DFT results

Formula; Space group; System; Method; Remark; Maximum S²σ/τ at room temperature [×10¹⁰ W/(m K² s)]; Maximum S²σ/τ at 600 K [×10¹⁰ W/(m K² s)]; Maximum S²σ/τ at 900 K [×10¹⁰ W/(m K² s)]
ZnHg2S3; #36; mobile holes (h⁺); r²SCAN + spin-orbit coupling; The undoped crystal's own electrons and holes change the coefficient by 10 μV/K or more up to 10¹⁸ per cm³ at 600 K and up to 10¹⁹ at 900 K, and the second set's often at heavier doping and lower temperature too. Those values, of which some even have their sign reversed, hang on the gap, and on giving electrons and holes the same relaxation time. r2SCAN usually makes a gap too narrow. HSE06 gives these bands a gap of 1.25 eV; 8.1; 27; 46
PtLi2O3; #12; mobile holes (h⁺); HSE06 + spin-orbit coupling; -; 27; 28; 25
InS; #166; electrons as charge carriers; HSE06 + spin-orbit coupling; -; 1.7; 6.0; 18
Sr3SiO5; #130; mobile holes (h⁺); r²SCAN + spin-orbit coupling; -; 46; 65; 72